Simulation summary

With r2SCAN, we obtain for orthorhombic Zn3CaO4 (space group #31) a B0 of 127 GPa.
Calculations on PdTe2(0001) [P-3m1] grown on Bi2Te3(0001) [R-3m] with r2SCAN+rVV10 yield a smallest cross-interface atomic separation of 3.56 Å.